Simulation summary

When Sr3Pd4P4 (Pmmm) is calculated with r2SCAN meta-GGA, the resistivity times mean free path along worst axis is 41.4 ×10⁻¹⁶ Ω m². We ran r2SCAN meta-GGA on Nd2Cu2O5 (Pbam) and found that its formation energy is -2.3 eV per atom. When CuTeF6 (P-1) is calculated with r2SCAN+U, the largest spin moment within a sphere is 0.80 μB. When the (100) double perovskite Ba₂ScSbO₆ surface is calculated with r2SCAN meta-GGA, the surface energy is 1.2 J/m². We ran HSE06 hybrid DFT on Na₃Co₅O₁₀ (Cm) and found that its sizes of the largest moments within atomic spheres (Co) is 1.06 μB. We ran r2SCAN meta-GGA on ZrGeO₄ (I4₁/a) and found that its band gap's slope at 300 K (by thermal expansion) is -0.09 meV/K, its band gap's zero point shift (by thermal expansion) is -40 meV and its band gap's shift at 300 K (by thermal expansion) is -53 meV. We ran r2SCAN meta-GGA on the XPS Sb 3d signal of ordered Ga₀.₅Al₀.₅Sb (P-4m2) (reference: antimony, in space group 166) and found that its binding energy from the valence band top is 527.56 eV, its binding energy shift is -0.64 eV, its initial state part of the shift is -1.10 eV and its screening part of the shift is 0.45 eV. We ran BEEF-vdW on the (11-20) RbLiPdF₆ surface (P312) (7.9 Å thick) (remark: doubtful: it includes the strain energy of another functional's geometry) and found that its surface energy is 0.8 J/m². When the (001) LaRh₂Si₂N surface (I4/mmm) (terminated by Si over 2 Rh and, on the other side, terminated by LaN over Si) is calculated with r2SCAN meta-GGA, the mean surface energy is 1.28 J/m² and the mean tensile surface stress averaged over directions is 0.7 N/m. When Fe2Pd3 (Cmcm) is calculated with r2SCAN meta-GGA, the plasma frequency is 5.45 eV, the rms Fermi velocity is 5.67 ×10⁵ m/s, the resistivity times mean free path is 12.7 ×10⁻¹⁶ Ω m², the lowest plasma frequency is 5.30 eV, the highest plasma frequency is 5.58 eV and the resistivity times mean free path along best axis is 11.6 ×10⁻¹⁶ Ω m². When C₂₀H₁₀N₂ (P-1) (under 2 GPa pressure) is calculated with r2SCAN+rVV10, the electron effective mass is 2.27 electron masses. When Nb_Si in β-Si₃N₄ (P6₃/m) (on 1 of 18 sublattice sites) is calculated with DFT (PBEsol), the net spin moment of the cell is 1 μB. When AgRhS₂ (P2₁/m) is calculated with r2SCAN meta-GGA, the magnetic moment is 0.0 μB per atom. We ran r2SCAN meta-GGA on LaPtAl (Pnma) and found that its highest mode slope is 4.4 cm-1/GPa, its highest mode Gruneisen parameter is 1.61, its least Gruneisen parameter of modes from 50 cm-1 is 1.1 and its bulk modulus is 97 GPa. When Ba₂AlTaO₆ (Fm-3m) (under 5 GPa pressure) is calculated with r2SCAN meta-GGA, the lattice constant a is 7.905 Å, the density is 7.779 g/cm³, the mean distance to the nearest neighbour is 2.125 Å, the shortest distance from Al to its first shell of neighbours is 1.951 Å, the longest distance from Al to its first shell of neighbours is 1.951 Å and the change in volume is -2.598 %. When NaTbIn₂Cl₆ (P2₁/c) is calculated with r2SCAN+rVV10 (remark: 4f levels left out), the energy above hull is 21 meV/atom and the density is 3.71 g/cm³. We ran r2SCAN meta-GGA on La3Ir2Cu4 (C2/m) and found that its electrons per atom (filled shells, La 5d) is 2.2, its band centre from the Fermi level (filled shells, La 5d) is -2.72 eV, its electrons per atom (filled shells, La 4f) is 0.2, its band centre from the Fermi level (filled shells, La 4f) is -2.08 eV, its electrons per atom (filled shells, Ir 5d) is 8.2 and its band centre from the Fermi level (filled shells, Ir 5d) is -2.40 eV. When Ti₂Mn (Fd-3m) is calculated with r2SCAN meta-GGA, the theoretical band gap is 0.0 eV. We ran r2SCAN meta-GGA on LaMgIn₆ (P4/mmm) and found that its interband ε2 (3 eV) is 8.7 and its interband ε2 (5 eV) is 3.8. When La₂NiRh₃Ga₄ (P-4m2) is calculated with r2SCAN meta-GGA, the mean Bader basin volume (La) is 21.2 Å³, the mean Bader basin volume (Ni) is 15.6 Å³, the mean Bader basin volume (Rh) is 21.8 Å³ and the mean Bader basin volume (Ga) is 15.4 Å³. We ran r2SCAN meta-GGA on Ni₅Rh₂Cu (I4/mmm) and found that its states at the Fermi level is 0.84 per eV per atom. When V3O3(PO4)2 (P21/c) is calculated with r2SCAN+U shifted to the HSE06 gap, the theoretical onset above band gap is 0.12 eV, the onset of direct absorption at 10 per μm is 3.91 eV, the direct absorption at 589 nm is 0.00 per μm and the efficiency of an ideal solar cell 0.5 μm thick by direct absorption is 11.9 %. When La2CuZnAs2O2 (P-4m2) is calculated with r2SCAN meta-GGA (remark: metallic, and in good metals electrons carry most of the heat), the bulk over shear modulus is 1.95, the longitudinal sound speed is 4.44 km/s, the transverse sound speed is 2.45 km/s, the mean sound speed is 2.73 km/s, the Debye temperature is 307 K and the minimum lattice thermal conductivity is 0.74 W/(m K). When CrVMoO7 (P-1) is calculated with HSE06 hybrid DFT, the sizes of the largest moments within atomic spheres (Cr) is 2.38 μB.